compound, symmetry, system, method, remark, calculated band gap [eV], experimental value
tetradymite-type Bi2Te2Se, R-3m, +1.8% shear strain between [11-20] and [1-100], DD-r2SCANH, -, 0.68, unstrained Bi2Te2Se (R-3m): band gap 0.3 eV
CaMgS2, P4/mmm, -, HSE06, -, 3.15, -
Tl3Ca3Se2SCl3, "Cm, No. 8", -, HSE06, -, 3.22, -
ordered Sn0.4Ge0.2Si0.4, "C2/m, No. 12", -, vdW-DF3-opt1, -, 0.00, -
TmKSe2, "R-3m, No. 166", -, HSE06, 4f levels left out, 2.77, -
LaPrBr5, P21/m, -, HSE06, 4f levels left out, 0.95, -
Mo2WGe6, "Fmmm, No. 69", -, PBEsol, -, 0.00, -
VMnF5, "Immm, No. 71", -, r2SCAN+U, -, 1.75, -
Be4Ac3SmO10, "P1, No. 1", -, HSE06, 4f levels left out, 5.87, -
Zn2Sn2TeSSe2, "P3m1, No. 156", 2/2 superlattice, r2SCAN+rVV10, -, 0.00, -
Pb2MnI6, P-31m, -, r2SCAN+U+rVV10, -, 2.87, -
SnPtRh2, "P4/mmm, No. 123", -, HSE06, -, 0.00, -